KNi2IO6 (R3) by PBE0 (remark: not the ground state) => volume of the conventional unit cell (hexagonal axes) 363.6 Å³, number of atoms in the cell 30
Ir2Ti2Y (I4/mmm) by r²SCAN+rVV10 => unit cell volume (Z = 2) 190.2 Å³
TbRu2P (Pnma) by r2SCAN => volume of the unit cell (16 atoms) 256.3 Å³
Au6LuY (Pmm2) by HSE06 => cell volume V 156.2 Å³, number of atoms in the cell 8
CuY2Ge6 (Amm2) by PBEsol => volume of the conventional unit cell (18 atoms) 340.5 Å³, volume per atom 18.92 Å³
wurtzite AlAs (P63mc) by PBE => volume of the conventional unit cell 93.97 Å³, number of atoms in the cell 4, volume per atom 23.49 Å³
Ga2CdSiAs4 (I-42m) by r2SCAN => volume of the unit cell (16 atoms) 374.1 Å³, volume per atom 23.38 Å³
Pb4B2O10S (P21/c) by r2SCAN => cell volume V (Z = 4) 1002 Å³
Ir2Se2BrCl (P2/m) by r²SCAN+rVV10 => volume of the conventional unit cell 258.0 Å³, number of formula units Z 2
SnNi2F6 (P-31m) by r²SCAN+rVV10 => cell volume 121.2 Å³, number of atoms in the cell 9
Ga5Ge2 (C2/m) by r2SCAN => unit cell volume (Z = 8) 1168 Å³
double perovskite MoZnBa2O6 by HSE06 => volume of the conventional unit cell (40 atoms) 531.5 Å³, volume per atom 13.29 Å³
ZnPd8P2 (C2/m) by r2SCAN => volume of the conventional unit cell 324.5 Å³, number of atoms in the cell 22, volume per atom 14.75 Å³
GaYTe2H2 (Pmm2) by PBEsol => cell volume 113.2 Å³, number of atoms in the cell 6
zirconium diantimonide (I4/mcm) by r2SCAN => unit cell volume (Z = 4) 293.3 Å³
C4H3As3 (Pc) by r²SCAN+D3(BJ) => volume of the conventional unit cell 331.1 Å³, number of atoms in the cell 20, volume per atom 16.55 Å³